Computed values

Formula; Space group; System; Method; Remark; Surface energy γ [J/m2]
CdK4AsP; I4mm; (110) surface plane; DFT-r2SCAN; perhaps lowered by a distortion; 0.21
Sc2SiBSe; P-6m2; (10-12) surface; DFT-r2SCAN; -; 1.08
Ba3Ga4O9; P-1; (010) surface; DFT-r2SCAN; -; 0.92
CoFeSi; Pnma; (012) surface plane; DFT-r2SCAN; -; 1.90